Crystal	Symmetry	Theory	Result
NbRhCu4	F-43m	r2SCAN-L	conventional cell volume 309.5 Å³; number of atoms in the cell 24
BaCaSiO$_{4}$	Pnma	HSE06 hybrid DFT	unit cell volume 455.3 Å³; number of formula units Z 4